Calculations on Fe11 Rh5 (space group P4/mmm) with r2SCAN meta-GGA yield a conventional cell volume of 205.1 Å³, a number of atoms in the cell of 16 and a volume per atom of 12.82 Å³.